DFT results

triclinic C16H14F2N2O2 in P-1, No. 2 by r2SCAN + SOC => valence spin splitting 0.00 meV, valence spin splitting coefficient α 0.00 eV Å, conduction spin splitting 0.00 meV, conduction spin splitting coefficient α 0.00 eV Å
ScInO3 in P63/mmc, at 300 K by r²SCAN => lattice thermal conductivity (a) 14 W/(m K), lattice thermal conductivity (b) 14 W/(m K), lattice thermal conductivity (c) 11 W/(m K)
ZrTiZn6 in P-6m2 by r²SCAN => resistivity times mean free path along worst axis 15.7 ×10⁻¹⁶ Ω m²
orthorhombic LaRh in Cmcm, No. 63, (110) facet, La termination above Rh by r²SCAN => tensile surface stress averaged over directions 1.8 N/m
xenotime YPO4 in I41/amd, Zr on Y's site by r2SCAN with HSE06 band edges => emission width at 300 K (hole capture at charge 0) 0.71 eV
trirutile MgTa2O6, Li substitutional on Mg (Li(Mg)), at the defect's most favorable μ limit by r2SCAN with HSE06 band edges (remark: further charges may be stable) => formation energy with Fermi level at valence band top (charge -1) 2.46 eV
P-4m2 AlGaAs2 (112) [zincblende (110)] with a F-43m BeTe (110) overlayer, coincidence cell 4 by r2SCAN+rVV10 with HSE06 band edges (remark: this method missed its lab check) => valence offset (film less substrate) -0.12 eV, conduction offset (film less substrate) 0.52 eV
hexagonal Mn2CN in P-6m2, No. 187 by r²SCAN => net moment 0.00 μB/atom
monoclinic ordered CuGaTe1.5Se0.5 in C2, No. 5 by r2SCAN+rVV10 => vibrational free energy (50 K) 25 meV/atom, vibrational free energy (100 K) 19 meV/atom, vibrational free energy (200 K) -4 meV/atom, vibrational free energy (298 K) -39 meV/atom, vibrational free energy (600 K) -190 meV/atom, vibrational free energy (1000 K) -450 meV/atom
orthorhombic SrBiO2Br in Cmcm, No. 63 by rev-vdW-DF2 => net moment 0.00 μB/atom
trigonal Ba3SrNb2O9 in P-3m1, No. 164, uniaxial strain ε = +2% along [11-20] by PBEsol (remark: without LO-TO splitting) => top optical phonon 817 cm-1
trigonal LiCaYBr6 in P-31c, No. 163, Ca-on-Y antisite (Ca(Y)), at the defect's most favorable μ limit by r2SCAN+rVV10 with HSE06 band edges (remark: further charges may be stable) => formation energy with Fermi level in mid gap 0.30 eV
Nb5Si3 in Fmmm, Fe substituting for Si (site 1 of 3), 1 in 12 by r²SCAN => lattice constant a 9.325 Å, lattice constant b 9.327 Å, lattice constant c 11.88 Å, mean distance from the doped site to its 10 nearest neighbours 2.785 Å, change in volume per atom 0.320 %
orthorhombic Ca2Ni in Pnma, No. 62, (010) facet, 5.9 Å thick film by HSE12s => work function 2.82 eV
tetragonal BaHfSeS2 in P4/mmm, No. 123 by r2SCAN+rVV10 (remark: has imaginary modes; without LO-TO splitting) => top optical phonon 333 cm-1
orthorhombic LaCoAl in Pbcm, No. 57, (100) facet, 16.7 Å thick film by r²SCAN => mean distance to the nearest neighbour 2.569 Å, distance between the film's outermost nuclei 15.25 Å, shortest distance between two atoms 2.464 Å